Computed values

LaCu2MnFeTc3O12 in P1 | r2SCAN+U+rVV10, by a search for non-collinear orders | total magnetization from a noncollinear calculation: 0.00 μB per formula unit